Calculations on monoclinic sodium lithium cerium sulfide (Na2LiCe3S6) (C2/m, No. 12) with DFT-r2SCAN yield an electron band mass of 3.10 m_e.
Calculations on triclinic C20H12FeN8Pd (P-1, No. 2) with r2SCAN+rVV10 yield an electron band mass of 30.00 m_e.
Calculations on tetragonal copper zinc aluminum telluride (CuZn2AlTe4) (I-42m, No. 121) with r2SCAN+rVV10 yield an electron band mass of 0.15 m_e.
With TASK, we obtain for triclinic cadmium magnesium zinc telluride (Cd2Mg3ZnTe6) (P1, No. 1) an electron band mass of 0.22 m_e.
Calculations on trigonal scandium aluminum gallium nitride (Sc3Al2GaN6) (P3m1, No. 156) with HISS yield an electron band mass of 0.31 m_e.
Calculations on C20H11F2NO2 (P-1) with r2SCAN+rVV10 yield an electron band mass of 20.00 m_e.
With r2SCAN+U+rVV10, we obtain for Ca3VCl8 (R-3m) an electron band mass of 2.30 m_e.
With DFT-r2SCAN, we obtain for tetragonal intermetallic Zr2RuPtBi2 (I-42d, No. 122) an electron band mass of 0.27 m_e.
With DFT-r2SCAN, we obtain for tetragonal MgTeO4 (I-4, No. 82) an electron band mass of 0.73 m_e.
With DFT-r2SCAN, we obtain for Cs2BaCdHgS4 (Cm) an electron band mass of 0.34 m_e.
With DFT-r2SCAN, we obtain for monoclinic ordered K1.5Na0.5ZnSn (Pm, No. 6) an electron band mass of 0.64 m_e.
With r2SCAN+rVV10, we obtain for Rb2Sc2USe6 (C2/m) an electron band mass of 14.00 m_e.
With DFT-r2SCAN, we obtain for trigonal Ba3CdSi2O8 (P-3m1, No. 164) an electron band mass of 0.47 m_e.
With DFT-r2SCAN, we obtain for Na2Si3O7 (P21/c) an electron band mass of 0.52 m_e.
Calculations on monoclinic copper silver bismuth oxide (CuAgBiO3) (Pc, No. 7) with HSE12s+SOC yield an electron band mass of 0.63 m_e.
Calculations on Cs2PbCl6 (P-3m1) with r2SCAN+D3(BJ) yield an electron band mass of 0.79 m_e.
Calculations on tetragonal sodium lead actinium selenide (NaPb2AcSe4) (I4/mmm, No. 139) with r2SCAN+rVV10 yield an electron band mass of 0.18 m_e.
Calculations on triclinic potassium zirconium oxide (K4ZrO4) (P-1, No. 2) with DFT-r2SCAN yield an electron band mass of 0.56 m_e.
Calculations on monoclinic Cs4As2O7 (C2, No. 5) with DFT-r2SCAN yield an electron band mass of 0.49 m_e.
With DFT-PBEsol, we obtain for monoclinic ordered PbZnSe0.5Te0.75S0.75 (Pm, No. 6) (remark: doubtful: the gap is so narrow that the bands may be inverted) an electron band mass of 0.36 m_e.
With r2SCAN+rVV10, we obtain for a sheet of SnPS3 (R-3) (1 layer) an electron band mass of 0.78 m_e.
Calculations on rhombohedral cesium potassium gallium fluoride (Cs2KGa3F12) (R-3m, No. 166) with DFT-r2SCAN yield an electron band mass of 0.55 m_e.
Calculations on Ba2CrMoO6 (I4/mmm) with r2SCAN+U yield an electron band mass of 3.10 m_e.
Calculations on monoclinic cadmium cobalt oxide (Cd2CoO4) (P21/c, No. 14) with r2SCAN+U yield an electron band mass of 3.60 m_e.
With r2SCAN+rVV10, we obtain for monoclinic rubidium lithium zinc bromide (RbLiZnBr4) (P21/m, No. 11) an electron band mass of 0.41 m_e.
With DFT-r2SCAN, we obtain for cubic indium tin fluoride (In2SnF6) (Fm-3m, No. 225) an electron band mass of 0.58 m_e.
Calculations on orthorhombic Hg3BrF (Imm2, No. 44) with r2SCAN+rVV10 yield an electron band mass of 0.20 m_e.
Calculations on tetragonal calcium tin telluride (CaSn4Te5) (I4/mmm, No. 139) with r2SCAN+rVV10 yield an electron band mass of 0.19 m_e.
Calculations on trigonal InSbSSe2 (P3m1, No. 156) (+0.5% [11-20] uniaxial strain) with DFT (LDA) yield an electron band mass of 0.18 m_e.
With r2SCAN+rVV10, we obtain for orthorhombic ordered AuI0.75Cl0.25 (Cmm2, No. 35) an electron band mass of 0.55 m_e.
Calculations on triclinic ordered HfTe0.5Se0.5S4 (P-1, No. 2) with r2SCAN+D3(BJ) yield an electron band mass of 0.22 m_e.
With DFT-PBEsol, we obtain for monoclinic Ge3SSeTe (Cm, No. 8) (remark: doubtful: the gap is so narrow that the bands may be inverted) an electron band mass of 0.18 m_e.